* rhombohedral AuCaSb (space group #160): HSE calculated band-gap energy 0.00 eV
* orthorhombic RhCr₅ (space group #65): r²SCAN plasma energy ħω_p 3.46 eV, square root of the mean-square Fermi velocity 3.32 ×10⁵ m/s, product of resistivity and mean free path 15.7 ×10⁻¹⁶ Ω m², ħω_p,min 3.05 eV, maximum plasma frequency 3.74 eV, resistivity–mean free path product along the best axis 13.6 ×10⁻¹⁶ Ω m²
* rhombohedral Ba₃LiSbO₆ (space group #167): r²SCAN ab-plane hole mass 4.5 m0, effective hole mass along the crystallographic c axis 1.7 m0
* orthorhombic IrSc₃C₄ (space group #71): r²SCAN (remark: metallic, and in good metals electrons carry most of the heat) Pugh's ductility index (B/G) 1.62, longitudinal sound velocity v_L 7.41 km/s, sound velocity v_T (shear mode) 4.32 km/s, average acoustic velocity 4.79 km/s, Debye temperature (Θ_D) 629 K, minimum lattice thermal conductivity κ_min 1.7 W/m·K